Task: estimate the DFT-r2SCAN result for SnGe12Si3 (P3m1) (+1.5% biaxial strain in the (0001) plane).
Answer: wavenumber of the lowest-lying optical phonon at the Brillouin zone centre (negative if imaginary) 33.94 cm⁻¹

Q: What does r2SCAN with spin–orbit coupling give for n-type carriers in F1 La3 N4 Si1 (Pnma)?
A: The peak τ-scaled power factor σS²/τ at 300 K is 5.1 ×10¹⁰ W/(m K² s), the peak τ-scaled power factor σS²/τ at 600 K is 13 ×10¹⁰ W/(m K² s) and the peak τ-scaled power factor σS²/τ at 900 K is 19 ×10¹⁰ W/(m K² s).

Q: What does DFT-r2SCAN give for K1 O2 Sc1 (P6_3/mmc) (at 10 GPa)?
A: The calculated minimum direct band gap is 4.827 eV.

Q: What does r2SCAN+rVV10 give for ordered Cs1.5K0.5MgI4 (P-3m1)?
A: The average Bader charge of Cs is 0.86 e, the average Bader charge of K is 0.80 e, the average Bader charge of Mg is 1.65 e and the average Bader charge of I is -0.84 e.

Task: estimate the DFT-HSE06 result for neutral V(Ge) in Fe1 Ge2 La1 Ru1 (I-4m2) (25-atom cell).
Answer: density of states N(E) averaged over approximately EF ± 0.4 eV 0.410 states/eV per atom, near-EF spin polarization 12.31 %, total spin magnetic moment of the cell 12.34 μ_B and maximum local spin moment 3.124 μ_B

Q: What does DFT-PBEsol give for Ca2 O3 Sc1 (Immm)?
A: The density of states N(E) averaged over approximately EF ± 0.2 eV is 0.261 states/eV per atom, the GH is 95.47 GPa, the E_VRH is 232.7 GPa, the direction-averaged Drude plasma frequency is 4.350 eV, the mean ρ0 × λ over crystal directions is 15.48 10⁻¹⁶ Ω m² and the ν_VRH is 0.219.

Task: estimate the DFT-HSE06 result for F3 In2 (100) (C2/m) (In termination above F, from the bulk band edges).
Answer: surface IP 5.0 eV

Task: estimate the r2SCAN+rVV10 result for Fm-3m NdSb(100) on P-4m2 AlInAs2(100) [zincblende (110)].
Answer: minimum interfacial distance 2.93 Å and interface dipole potential -0.486 eV

Q: What does r2SCAN with spin–orbit coupling give for n-type carriers in S3 Ti1 (P2_1/m) (remark: The undoped crystal's own electrons and holes change the coefficient by 10 μV/K or more up to 10¹⁹ per cm³ at 600 K and up to 10¹⁹ at 900 K, and the second set's often at heavier doping and lower temperature too. Those values, of which some even have their sign reversed, hang on the gap, and on giving electrons and holes the same relaxation time. r2SCAN usually makes a gap too narrow. HSE06 gives these bands a gap of 1.08 eV)?
A: The peak τ-scaled power factor σS²/τ at 300 K is 6.1 ×10¹⁰ W/(m K² s), the peak τ-scaled power factor σS²/τ at 600 K is 16 ×10¹⁰ W/(m K² s) and the peak τ-scaled power factor σS²/τ at 900 K is 28 ×10¹⁰ W/(m K² s).

Q: What does DFT-r2SCAN give for Bi14 O36 Se5 (C2) (remark: signs depend on the cell's orientation)?
A: The e34 is -0.21 C/m² and the e36 is -0.05 C/m².

Q: What does r2SCAN and r2SCAN+rVV10 give for C10H24BrN2NaO5 (C2)?
A: The static dielectric constant ε0 is 4.

Q: What does r2SCAN+U give for Cr1 Mg1 O6 Si2 (P2_1/c)?
A: The volume per atom is 11 Å3/atom.

Task: estimate the DFT-HSE06 result for Os2 P2 Y1 (I4/mmm).
Answer: wavenumber of the lowest-lying optical phonon at the Brillouin zone centre (negative if imaginary) 91.84 cm⁻¹

Task: estimate the DD-RSH-CAM result for V(Mg) in ordered Mg0.25Hg0.25Cd0.5Se (I-42m).
Answer: (4+/2+) CTL above the VBM 0.26 eV, (4+/2+) CTL below the CBM 1.85 eV, (2+/0) CTL above the VBM 0.87 eV, (2+/0) CTL below the CBM 1.24 eV, (0/2-) CTL above the VBM 1.30 eV and (0/2-) CTL below the CBM 0.81 eV

Q: What does DFT-r2SCAN give for In1 Sc2 Si2 (P4/mbm)?
A: The shear modulus is 60.2 GPa, the elastic modulus is 149 GPa, the Poisson's ratio (μ) is 0.24, the density ρ is 4.64 g/cm³, the bulk modulus −V(∂P/∂V) is 93.6 GPa and the universal elastic anisotropy index is 0.28.

Task: estimate the DFT-r2SCAN result for Gd1 Nb1 O6 Sr2 (P2_1/c).
Answer: B0 144 GPa

Task: estimate the DFT-r2SCAN result for Ge3 Pd1 Sc4 (Pmm2).
Answer: number of electrons in occupied 4p states per Ge atom 3.2 and germanium 4p band centre (filled states only, Fermi level at zero) -2.83 eV

Task: estimate the HSE12s result for CrB-type ZrSi (remark: without LO-TO splitting).
Answer: top zone-centre optical mode 407 cm⁻¹

Q: What does DFT-r2SCAN give for Mg2 Pd1 Pt1 (I4/mmm)?
A: The average Bader charge of Mg is 1.60 e, the average Bader charge of Pd is -1.20 e and the average Bader charge of Pt is -2.01 e.

Q: What does DFT-r2SCAN give for Ba1 Be2 P2 (I4/mmm)?
A: The electron effective mass m* is 0.52 m_e.

Q: What does evGW0@r2SCAN give for Ag1 As1 F6 Rb2 (Fm-3m)?
A: The calculated electronic band gap is 4.7 eV.

Q: What does DFT-HSE06 give for Al1 As4 Ga1 Hg1 Si1 (P222)?
A: The calculated minimum direct band gap is 0.55 eV, the calculated band gap with SOC is 0.48 eV, the density ρ is 5.52 g/cm³ and the E_hull (compound itself excluded from the hull) is 69 meV atom⁻¹.

Task: estimate the DFT-HSE06 result for MnFe3N4 (I-42m).
Answer: calculated electronic band gap 0.0 eV

Task: estimate the r2SCAN with HSE06 band edges result for C on N's site in Ba(N3)2 (P21/m) (site 2e at 0.35 0.25 0.89).
Answer: (0/1-) CTL above the VBM 1.61 eV and (0/1-) CTL below the CBM 3.49 eV